Calculated properties

Within r2SCAN, CaTlO6I (P312) is found to have a lowest zone-center optical phonon frequency (negative if imaginary) of 49.14 cm⁻¹, an average high-frequency dielectric constant of 3.679 and a zero-frequency electronic refractive index (directional average) of 1.918.
orthorhombic Sr2ZnSi (Amm2) was studied in HSE06, where its lowest zone-center optical phonon frequency (negative if imaginary) equals 93.33 cm⁻¹.
Within r2SCAN, AgCu2SbTe4 (I-42m) (-0.75% biaxial strain in the (110) plane) is found to have a lowest zone-center optical phonon frequency (negative if imaginary) of 36.69 cm⁻¹.
tetragonal Zn3CoN (P4/mmm) was studied in PBEsol, where its lowest zone-center optical phonon frequency (negative if imaginary) equals -141.5 cm⁻¹.